First-principles data

Task: estimate the r2SCAN meta-GGA result for Co<sub>6</sub>InN<sub>3</sub> [P4/nmm, no. 129].
Answer: unit cell volume (20 atoms) 250.4 Å³ and volume per atom 12.52 Å³

Q: What does EAM (force field) give for wolfram (W) [Fm-3m, no. 225]?
A: The unit cell volume is 54.55 Å³ and the number of atoms in the cell is 4.

Q: What does DFT (PBEsol) give for RuZrTiN<sub>3</sub> [P3m1, no. 156]?
A: The volume of the conventional unit cell is 60.90 Å³ and the number of atoms in the cell is 6.

Task: estimate the vdW-DF2 result for WNb<sub>4</sub> [C2/m, no. 12].
Answer: volume of the unit cell (10 atoms) 187.1 Å³ and volume per atom 18.71 Å³

Task: estimate the DFT (PBEsol) result for Ga<sub>4</sub>Sb<sub>3</sub>As [P3m1, no. 156].
Answer: unit cell volume 216.3 Å³ and number of formula units Z 1

Q: What does r2SCAN meta-GGA give for K<sub>3</sub>NbO<sub>2</sub>SeS [Cmm2, no. 35]?
A: The cell volume (Z = 4) is 903.5 Å³ and the volume per atom is 28.23 Å³.

Q: What does r²SCAN+rVV10 give for Ag<sub>5</sub>TiS<sub>4</sub> [P-1, no. 2]?
A: The cell volume V (80 atoms) is 1501 Å³.

Task: estimate the SevenNet-l3i5 (machine-learned potential) result for vanadium metal (V) [Pm-3n, no. 223].
Answer: conventional cell volume (8 atoms) 108.3 Å³

Task: estimate the r2SCAN meta-GGA result for Li<sub>4</sub>GeSiO<sub>6</sub> [Pmn2<sub>1</sub>, no. 31].
Answer: unit cell volume 243.6 Å³ and number of formula units Z 2

Q: What does PET-OMat-S (machine-learned potential) give for Pd<sub>5</sub>Au [C2/m, no. 12]?
A: The volume of the unit cell is 188.9 Å³ and the number of atoms in the cell is 12.

Q: What does r2SCAN meta-GGA give for ThIn<sub>2</sub> [P6/mmm, no. 191]?
A: The cell volume is 80.64 Å³ and the number of formula units Z is 1.

Task: estimate the MACE-MPA-0 (machine-learned potential) result for LaCuGaAl2 [Imm2].
Answer: volume of the unit cell 196.4 Å³ and number of atoms in the cell 10